With r2SCAN, we obtain for InZr2TiN5 (P21) a cell volume V of 424.4 Å³, a number of formula units Z of 4 and a volume per atom of 11.79 Å³.